Computed values

[r2SCAN+D3(BJ)-ATM] lanthanum niobate (LaNbO4) (space group F-43m): lowest optical-branch frequency at the BZ center (negative for an imaginary mode) = 33.57 cm^-1, direction-averaged optical dielectric constant = 2.254, mean long-wavelength refractive index = 1.502, refractive index difference n_e − n_o = 0.000 [measured: LaNbO4 (fergusonite, C2/c): refractive index = 2.187 (single crystal, greatest principal value)]
[rVV10] V5Ru2 (space group C2/m), (100) surface, 9.3 Å film (remark: doubtful: it includes the strain energy of another functional's geometry): surface energy γ = 3.3 J/m2